chalcopyrite zinc germanium phosphide (ZnGeP2) was studied in PET-OMAD-S (machine-learned potential), where its lowest q = 0 optical phonon frequency ν_opt (minus sign if imaginary) equals 93.20 cm⁻¹, its average linear CTE at 300 K equals 4.681 ppm/°C, its Grüneisen constant γ at 300 K equals 0.609, its C_p at 300 K equals 87.92 J/(mol K) and its S(298.15 K) equals 107.88 J/(mol K). Experiment gives it a linear thermal expansion coefficient of 5 10⁻⁶/K (tetragonal, single crystal, along c), a heat capacity of 92.8 J/(mol K) (single crystal) and a standard entropy of 121.4 J/(mol K).
Within PBEsol, quasi-harmonic to first order, at constant pressure, with the electrons' part, if any, Ni₂H₃ [P3̄m1] is found to have a heat capacity at constant pressure at 300 K by PBEsol of 75.0 J/(mol K).
Within a learned potential, harmonic, at constant volume, on a structure that the potential relaxed and DFT didn't, V₃PTe₃ [P6₃/m] (element: Te) is found to have a lattice specific heat C_v at 298 K (harmonic phonons, ML potential) of 160.3 J/(mol K).
Within PBEsol, harmonic, at constant volume, HoZrN2 [R-3m] is found to have a harmonic C_v(298 K) from PBEsol of 80.4 J/(mol K).
Within PBEsol, harmonic, KInTe2 [I4/mcm] (element: K) is found to have an ω_upper/ω_lower for the first phonon band gap (PBEsol, 1 if none) of 1, a PBEsol zero-point energy of 17.8 meV per atom, a vibrational entropy at 298 K (PBEsol) of 190.8 J/(mol K), a harmonic C_v(298 K) from PBEsol of 97.6 J/(mol K), a PBEsol potassium phonon band center of 97 cm⁻¹ and a single-axis r.m.s. vibration amplitude of potassium at 298 K calculated with the PBEsol functional of 0.186 angstrom.
Within PET-MAD, quasi-harmonic to first order, at constant pressure, on a structure that the potential relaxed and DFT didn't, anti-K2NiF4-type K₄OBr₂ is found to have a heat capacity at constant pressure at 300 K by a learned potential of 174.3 J/(mol K).
Within PET-OMAD, anharmonic (SCPH), at 300 K (on a structure that the potential relaxed and DFT didn't), AgTlF₄ [R3̄m] (temperature: 300) is found to have a V(300 K) from SCPH with an ML potential of 14.64 A^3/atom and a vibrational entropy at 300 K from SCPH with a machine-learning potential of 199.8 J/(mol K).
SnHfS₄ [I4̄] was studied in GGA-PBEsol, where its lowest q = 0 optical phonon frequency ν_opt (minus sign if imaginary) equals 62.98 cm⁻¹, its one-third of the trace of the high-frequency dielectric tensor equals 5.814, its average linear CTE at 300 K equals 23.64 ppm/°C, its Grüneisen constant γ at 300 K equals 0.453, its C_p at 300 K equals 137.22 J/(mol K) and its S(298.15 K) equals 218.82 J/(mol K).